HSE06 predicts that Li2CdSi (F-43m) (on the lattice of Li2ZnSi) has a calculated lowest direct bandgap of 1.502 eV.
N12-SX predicts that tetragonal Ca2MgNP (P4/mmm, tetragonal) has a calculated lowest direct bandgap of 0.318 eV.
rSCAN predicts that monoclinic MgAg2SiSSe3 (Cm, monoclinic) has a calculated lowest direct bandgap of 1.395 eV.
PBE0 gives Cs2ThBr5I (I4mm) a calculated lowest direct bandgap of 5.591 eV.